Simulation summary

With r2SCAN+rVV10, we obtain for hexagonal Sc2O2S (P6_3/mmc) a volume of the unit cell of 134.2 Å³ and a number of atoms in the cell of 10.
With HSE06, we obtain for hexagonal RbYS2 (P-6m2) a cell volume (Z = 2) of 219.9 Å³.
With PET-MAD-S 1.6 (machine-learned potential), we obtain for ZnCdHg2S3Se (Pmm2) a unit-cell volume of 199.2 Å³ and a number of formula units Z of 1.
Calculations on monoclinic Al8P5As3 (Pm) with GFN1-xTB (tight binding) yield a volume of the unit cell of 343.0 Å³, a number of atoms in the cell of 16 and a volume per atom of 21.44 Å³.
With MACE-MPA-0 (machine-learned potential), we obtain for orthorhombic VTiSi4 (F222) a cell volume V (Z = 4) of 317.3 Å³ and a volume per atom of 13.22 Å³.
With PBEsol, we obtain for cubic LaAlO3 a cell volume V (Z = 1) of 53.82 Å³.
With PET-OMAD-S+D3(BJ) (machine-learned potential), we obtain for 1T-SnSSe a volume of the unit cell of 66.82 Å³, a number of formula units Z of 1 and a volume per atom of 22.27 Å³.
Calculations on orthorhombic BaPbLaF7 (Imm2) with r2SCAN yield a unit cell volume of 319.4 Å³, a number of atoms in the cell of 20 and a volume per atom of 15.97 Å³.
With r2SCAN, we obtain for hexagonal Nb2Fe3Ga (P6_3/mmc) a unit cell volume (12 atoms) of 166.8 Å³ and a volume per atom of 13.90 Å³.
Calculations on tetragonal La3MnSb (P4mm) with HISS yield a volume of the unit cell (Z = 1) of 143.7 Å³.
Calculations on tetragonal perovskite BaTiO3 with PBE+D3 yield a unit cell volume (5 atoms) of 64.65 Å³ and a volume per atom of 12.93 Å³.
Calculations on tetragonal Pd2AgHg (I4/mmm) with PBEsol yield a unit cell volume (Z = 2) of 129.6 Å³ and a volume per atom of 16.20 Å³.
With SCAN+rVV10, we obtain for hexagonal BiTeF (P6_3mc) a conventional cell volume (Z = 2) of 159.5 Å³ and a volume per atom of 26.58 Å³.
Calculations on monoclinic Tl2AgMnBr6 (C2/m) with r2SCAN+U+rVV10 yield a unit cell volume of 578.8 Å³ and a number of formula units Z of 2.
With r2SCAN+D3(BJ), we obtain for MoSi2-type Ti2Pd (I4/mmm) a unit cell volume (6 atoms) of 93.64 Å³.
With r2SCAN+rVV10, we obtain for VW2Se2S4 (P3m1) a unit cell volume of 174.2 Å³ and a number of formula units Z of 1.